DFT results

r2SCAN+rVV10 gives tetragonal Cd1 Cu1 Ga1 S3 in P-4 a shear modulus G of 27 GPa and a Young modulus of 73 GPa. DFT-r2SCAN gives Na2Ba6Nb2O9(PO4)2 in P-3m1 an electron occupation of the 5p subshell per barium atom of 5.9, a DOS-weighted average of E − E_VBM over occupied Ba 5p states of -10.94 eV, an electron occupation of the 4d subshell per niobium atom of 2.6, a DOS-weighted average of E − E_VBM over occupied Nb 4d states of -3.11 eV, an electron occupation of the 3p subshell per phosphorus atom of 1.1 and a DOS-weighted average of E − E_VBM over occupied P 3p states of -5.52 eV.